1. HfO2 in Pca21, W on Hf's site: DFT (r2SCAN) (remark: some electrons of W_Hf(-6) may be the host's own; W_Hf(-6) may not be converged; the host may rearrange around W_Hf(-6)) metastable transition level above valence band (-5/-6) 4.97 eV